Within r2SCAN meta-GGA, Rb2PtHg [P-3m1, trigonal] is found to have a cell volume (4 atoms) of 150.2 Å³ and a volume per atom of 37.56 Å³.

TiCoNiZn [I-4m2, tetragonal] was studied in SevenNet-0 (machine-learned potential), where its volume of the conventional unit cell equals 99.28 Å³, its number of atoms in the cell equals 8 and its volume per atom equals 12.41 Å³.

Within PBE+D3(BJ), WMoS4 [P-6m2, hexagonal] is found to have a cell volume (6 atoms) of 104.0 Å³.

SnSSe [I212121] was studied in DFT-LDA (remark: doubtful: it relaxed to a cell whose proportions differ from the given one's by over 8%), where its volume of the conventional unit cell equals 323.7 Å³ and its number of formula units Z equals 4.

Within HSEsol, Sn2Zn3O5 [R3m, rhombohedral] is found to have a unit cell volume (hexagonal axes) of 419.5 Å³ and a number of formula units Z of 3.

Within GGA-PBE, NiWTe [P21/m, monoclinic] is found to have a volume of the conventional unit cell (12 atoms) of 241.4 Å³.

Tl6PaCl12 [R-3, rhombohedral] was studied in r2SCAN+rVV10, where its unit cell volume (hexagonal axes) equals 1838 Å³, its number of formula units Z equals 3 and its volume per atom equals 32.25 Å³.

Zr2Pt3S3Se7 [P3m1] was studied in r2SCAN+D3(BJ), where its volume of the unit cell (15 atoms) equals 328.2 Å³.